With LAK, we obtain for Sn2BO3Cl [P321] a cell volume of 132.8 Å³, a number of atoms in the cell of 7 and a volume per atom of 18.97 Å³. Calculations on LuAg3Sb2S6 [R-3] with r2SCAN+rVV10 yield a cell volume (hexagonal axes, Z = 3) of 925.9 Å³. With HSE06 hybrid DFT, we obtain for InBPSb [P21/m] a cell volume (8 atoms) of 168.8 Å³. Calculations on NbHf2C2N [P3m1] with revPBE yield a cell volume of 72.20 Å³, a number of formula units Z of 1 and a volume per atom of 12.03 Å³. With DFT-LDA, we obtain for CsCl-type YAg a cell volume of 44.29 Å³ and a number of formula units Z of 1. With DFT (PBEsol), we obtain for Co6PtNi5 [Immm] a cell volume (24 atoms) of 260.0 Å³. With HSE06 hybrid DFT, we obtain for In2B3P4As [R3m] a cell volume (hexagonal axes) of 493.8 Å³ and a number of formula units Z of 3. Calculations on Y4GaSe2S [P2/m] with r2SCAN meta-GGA yield a cell volume (Z = 1) of 191.0 Å³. With DFT (PBEsol), we obtain for VSe2 [Pnma] a cell volume of 206.8 Å³ and a number of formula units Z of 4. With r2SCAN meta-GGA, we obtain for BaCuFeS3 [Ama2] a cell volume of 532.8 Å³ and a number of atoms in the cell of 24. With PET-OMAD-S (machine-learned potential), we obtain for Pd5AuIn6 [P2/m] (remark: doubtful) a cell volume (Z = 1) of 210.0 Å³. With PET-OMAD-S (machine-learned potential), we obtain for InTaO4 [I41/amd] a cell volume (24 atoms) of 293.2 Å³. With DFT (PBEsol), we obtain for LiTaO3 [P-1] a cell volume (10 atoms) of 122.5 Å³ and a volume per atom of 12.25 Å³. Calculations on KS2Cl7 [P-1] with r2SCAN meta-GGA yield a cell volume (10 atoms) of 283.1 Å³ and a volume per atom of 28.31 Å³. With DFT (PBEsol), we obtain for rhombohedral LaOF [R-3m] a cell volume (hexagonal axes) of 279.3 Å³ and a number of atoms in the cell of 18. Calculations on NaCaP [F-43m] with DFT-LDA yield a cell volume (Z = 4) of 291.5 Å³. With PET-OMAD-S (machine-learned potential), we obtain for C2Si3 [Imm2] a cell volume (Z = 4) of 239.5 Å³. Calculations on TlScTe2 [R-3m] with r2SCAN+rVV10 yield a cell volume (hexagonal axes) of 375.0 Å³ and a number of formula units Z of 3. Calculations on PbNi2O3 [Cmmm] with MACE-MPA-0 (machine-learned potential) (remark: doubtful: it relaxed to a cell whose proportions differ from the given one's by over 8%) yield a cell volume of 176.1 Å³ and a number of atoms in the cell of 12. Calculations on PdSiTe [Pca21] with r2SCAN+rVV10 yield a cell volume of 239.9 Å³ and a number of atoms in the cell of 12. With r2SCAN+rVV10, we obtain for HgZnBeTe3 [C2221] a cell volume of 668.6 Å³ and a number of formula units Z of 4. With AM05, we obtain for CaGa2GeO6 [R-3] a cell volume (hexagonal axes, 30 atoms) of 368.6 Å³. With r2SCAN meta-GGA, we obtain for CaPdGe [Imm2] a cell volume (12 atoms) of 237.7 Å³. Calculations on PbHgI4 [R-3m] with DFT-LDA yield a cell volume (hexagonal axes, 18 atoms) of 661.1 Å³ and a volume per atom of 36.73 Å³.